In₂YAlN₄ (space group Ama2) by DFT (PBEsol) (remark: doubtful: it relaxed to a cell whose proportions differ from the given one's by over 8%) -> unit cell volume 467.6 Å³, number of atoms in the cell 32
HfNiAs (space group P6₃/mmc) by HSE12s -> volume of the unit cell (Z = 2) 92.73 Å³
Hg₃Zn₂Te₅ (space group Imm2) by r2SCAN meta-GGA -> unit cell volume 650.2 Å³, number of formula units Z 2
MnRu5Sn6 (space group C2/m) by r2SCAN meta-GGA -> conventional cell volume (24 atoms) 472.1 Å³
Ti₃Ir₂ZnGaAl₂ (space group Amm2) by SevenNet-l3i5 (machine-learned potential) -> unit-cell volume (18 atoms) 276.6 Å³, volume per atom 15.36 Å³
Ti₂Os₃RuSi₂ (space group Pn3̄m) by PET-OMAD-S (machine-learned potential) -> volume of the conventional unit cell 212.8 Å³, number of atoms in the cell 16, volume per atom 13.30 Å³
Rb₄Zn₃F₁₀ (space group I4/mmm) by r2SCAN meta-GGA -> unit cell volume 510.0 Å³, number of formula units Z 2
NaLiSO₄ (space group I4̄) by r2SCAN meta-GGA -> volume of the unit cell (Z = 2) 188.3 Å³
Mo₂Si₃C₅ (space group R3m) by PET-OMAD-S (machine-learned potential) -> unit-cell volume (hexagonal axes) 335.7 Å³, number of formula units Z 3
Cr₄Pd₄Ga₂Si₅ (space group I4/mmm) by DFT (PBE) -> volume of the conventional unit cell 884.4 Å³, number of atoms in the cell 60
ordered Ga₀.₅Al₀.₅P (space group R3m) by r2SCAN+D3(BJ) -> unit-cell volume (hexagonal axes) 245.2 Å³, number of atoms in the cell 12
ordered Ta₀.₅Nb₀.₅S₂ (space group Cm) by PBE+D3(BJ) -> unit cell volume (12 atoms) 223.6 Å³